Computed values

- La2OsI2 in R-3m: GGA-PBE conventional cell volume (hexagonal axes) 571.6 Å³, number of formula units Z 3, volume per atom 38.11 Å³
- SiO2 in P6_222, no. 180: GGA-PBE conventional cell volume (9 atoms) 126.2 Å³, volume per atom 14.02 Å³
- Hf2NbO5N in Cc, no. 9: HSE conventional cell volume (36 atoms) 407.5 Å³
- MnNiAl in P4mm, no. 99: r²SCAN conventional cell volume 75.24 Å³, number of atoms in the cell 6, volume per atom 12.54 Å³
- Cd3Hg4STe6 in Cm, no. 8: HSE conventional cell volume 946.9 Å³, number of atoms in the cell 28, volume per atom 33.82 Å³
- KNpI6 in C2/m, no. 12: r2SCAN+rVV10 conventional cell volume 728.2 Å³, number of atoms in the cell 16, volume per atom 45.51 Å³
- beta-Ba2TiO4: HSE conventional cell volume 498.7 Å³, number of atoms in the cell 28
- α-B2O3: GGA-PBEsol conventional cell volume 136.7 Å³, number of formula units Z 3, volume per atom 9.115 Å³